formula & symmetry & case & theory & remark & binding energy of one added H atom [eV] \\
\hline
HfSnO$_{4}$ & Cmmm & hydrogen at an interstitial site & DFT-r2SCAN & may include the filling of a band & -1.48 \\